Computed values

formula  symmetry  functional  result
CsKCa2Bi2  P4mm, No. 99  LDA  cell volume 239.0 Å³; number of formula units Z 1
Pb2NbO4  I4/mmm  SevenNet-0 (machine-learned potential)  cell volume (14 atoms) 218.2 Å³